Computed values

| formula | space group | functional | result |
|---|---|---|---|
| SrNiCu3 | Cmcm | DFT (r2SCAN) | Im ε_inter at ħω = 3 eV 9.4; Im ε_inter at ħω = 5 eV 4.7 |
| Sm-123 (Ba2Cu3O7Sm) | - | DFT (r2SCAN) | Im ε_inter at ħω = 3 eV 2.7; Im ε_inter at ħω = 5 eV 1.9 |
| AuPdRhTi | Pmmm | DFT (r2SCAN) | Im ε_inter at ħω = 3 eV 24; Im ε_inter at ħω = 5 eV 5.7 |
| Br3SbYb3 | Pm-3m | r2SCAN+rVV10 | Im ε_inter at ħω = 3 eV 3.4; Im ε_inter at ħω = 5 eV 3.6 |
| Ag7F2S2 | C2/m | DFT (r2SCAN) | Im ε_inter at ħω = 3 eV 5.9; Im ε_inter at ħω = 5 eV 6.2 |
| LiMg2Tl | Fm-3m | DFT (r2SCAN) | Im ε_inter at ħω = 3 eV 12; Im ε_inter at ħω = 5 eV 1.8 |
| Ag2Au3Cu3 | Immm | DFT (r2SCAN) | Im ε_inter at ħω = 3 eV 6.1; Im ε_inter at ħω = 5 eV 4.6 |
| BC2La2 | I4/mmm | DFT (r2SCAN) | Im ε_inter at ħω = 3 eV 4.5; Im ε_inter at ħω = 5 eV 8.7 |
| Au2LaZn | Cmcm | DFT (r2SCAN) | Im ε_inter at ħω = 0.5 eV 93; Im ε_inter at ħω = 0.75 eV 61; Im ε_inter at ħω = 1 eV 45; Im ε_inter at ħω = 1.25 eV 27; Im ε_inter at ħω = 1.5 eV 17; Im ε_inter at ħω = 2 eV 12 |
| As4Pd3PtSr2 | P-4m2 | DFT (r2SCAN) | Im ε_inter at ħω = 3 eV 6.1; Im ε_inter at ħω = 5 eV 6.3 |
| Pt6CuAl | P4/mmm | DFT (r2SCAN) | Im ε_inter at ħω = 0.5 eV 65; Im ε_inter at ħω = 0.75 eV 47; Im ε_inter at ħω = 1 eV 45; Im ε_inter at ħω = 1.25 eV 30; Im ε_inter at ħω = 1.5 eV 29; Im ε_inter at ħω = 2 eV 25 |
| Ni9GeAs2 | P4/mmm | DFT (r2SCAN) | Im ε_inter at ħω = 3 eV 9.9; Im ε_inter at ħω = 5 eV 9.4 |
| As4Cu3PdSr2 | P-4m2 | DFT (r2SCAN) | Im ε_inter at ħω = 3 eV 8.7; Im ε_inter at ħω = 5 eV 7.5 |
| Sc2Ni2In | P4/mbm | DFT (r2SCAN) | Im ε_inter at ħω = 3 eV 15; Im ε_inter at ħω = 5 eV 7.3 |
| La2Pd3Au | Fmmm | DFT (r2SCAN) | Im ε_inter at ħω = 0.5 eV 30; Im ε_inter at ħω = 0.75 eV 30; Im ε_inter at ħω = 1 eV 24; Im ε_inter at ħω = 1.25 eV 16; Im ε_inter at ħω = 1.5 eV 13; Im ε_inter at ħω = 2 eV 15 |
| Bi2LaRh3 | P21/m | DFT (r2SCAN) | Im ε_inter at ħω = 3 eV 13; Im ε_inter at ħω = 5 eV 9.1 |
| AgAu3Sn | Cmcm | DFT (r2SCAN) | Im ε_inter at ħω = 0.5 eV 81; Im ε_inter at ħω = 0.75 eV 57; Im ε_inter at ħω = 1 eV 48; Im ε_inter at ħω = 1.25 eV 36; Im ε_inter at ħω = 1.5 eV 33; Im ε_inter at ħω = 2 eV 19 |
| Pt9TaY2 | P4/mmm | DFT (r2SCAN) | Im ε_inter at ħω = 0.5 eV 10; Im ε_inter at ħω = 0.75 eV 9.8; Im ε_inter at ħω = 1 eV 17; Im ε_inter at ħω = 1.25 eV 27; Im ε_inter at ħω = 1.5 eV 25; Im ε_inter at ħω = 2 eV 32 |
| HfNiTi2 | P4/mmm | DFT (r2SCAN) | Im ε_inter at ħω = 3 eV 16; Im ε_inter at ħω = 5 eV 8.6 |
| Au4InMg3 | P4/mmm | DFT (r2SCAN) | Im ε_inter at ħω = 3 eV 3.7; Im ε_inter at ħω = 5 eV 2.6 |
| Sr2FeAlO6 | Fm-3m | r2SCAN+U | Im ε_inter at ħω = 3 eV 3.6; Im ε_inter at ħω = 5 eV 1.9 |
| Ti2Pd2Cu3 | C2/m | DFT (r2SCAN) | Im ε_inter at ħω = 0.5 eV 40; Im ε_inter at ħω = 0.75 eV 30; Im ε_inter at ħω = 1 eV 26; Im ε_inter at ħω = 1.25 eV 25; Im ε_inter at ħω = 1.5 eV 24; Im ε_inter at ħω = 2 eV 21 |
| ScAg3Al2 | P63/mmc | DFT (r2SCAN) | Im ε_inter at ħω = 0.5 eV 126; Im ε_inter at ħω = 0.75 eV 76; Im ε_inter at ħω = 1 eV 30; Im ε_inter at ħω = 1.25 eV 16; Im ε_inter at ħω = 1.5 eV 14; Im ε_inter at ħω = 2 eV 15 |
| AsAuEu | P63/mmc | DFT (r2SCAN) | Im ε_inter at ħω = 0.5 eV 25; Im ε_inter at ħω = 0.75 eV 22; Im ε_inter at ħω = 1 eV 14; Im ε_inter at ħω = 1.25 eV 8.8; Im ε_inter at ħω = 1.5 eV 7.6; Im ε_inter at ħω = 2 eV 13 |
| RuSm3 | Pnma | DFT (r2SCAN) | Im ε_inter at ħω = 0.5 eV 74; Im ε_inter at ħω = 0.75 eV 54; Im ε_inter at ħω = 1 eV 42; Im ε_inter at ħω = 1.25 eV 29; Im ε_inter at ħω = 1.5 eV 26; Im ε_inter at ħω = 2 eV 23 |
| NiPd2 | I4/mmm | DFT (r2SCAN) | Im ε_inter at ħω = 0.5 eV 67; Im ε_inter at ħω = 0.75 eV 48; Im ε_inter at ħω = 1 eV 38; Im ε_inter at ħω = 1.25 eV 31; Im ε_inter at ħω = 1.5 eV 26; Im ε_inter at ħω = 2 eV 18 |
| Al9Pt3Sr | R32 | DFT (r2SCAN) | Im ε_inter at ħω = 3 eV 21; Im ε_inter at ħω = 5 eV 7.2 |
| CV3 | Pnma | DFT (r2SCAN) | Im ε_inter at ħω = 3 eV 21; Im ε_inter at ħω = 5 eV 11 |
| TaRuSi | Pnma | DFT (r2SCAN) | Im ε_inter at ħω = 0.5 eV 29; Im ε_inter at ħω = 0.75 eV 23; Im ε_inter at ħω = 1 eV 28; Im ε_inter at ħω = 1.25 eV 29; Im ε_inter at ħω = 1.5 eV 32; Im ε_inter at ħω = 2 eV 24 |
| Mo3CoB3 | Cmcm | DFT (r2SCAN) | Im ε_inter at ħω = 3 eV 18; Im ε_inter at ħω = 5 eV 14 |
| BCrTa | Pnma | DFT (r2SCAN) | Im ε_inter at ħω = 0.5 eV 72; Im ε_inter at ħω = 0.75 eV 50; Im ε_inter at ħω = 1 eV 38; Im ε_inter at ħω = 1.25 eV 30; Im ε_inter at ħω = 1.5 eV 28; Im ε_inter at ħω = 2 eV 23 |
| SrNi2Zn | R3m | DFT (r2SCAN) | Im ε_inter at ħω = 0.5 eV 18; Im ε_inter at ħω = 0.75 eV 17; Im ε_inter at ħω = 1 eV 20; Im ε_inter at ħω = 1.25 eV 15; Im ε_inter at ħω = 1.5 eV 17; Im ε_inter at ħω = 2 eV 14 |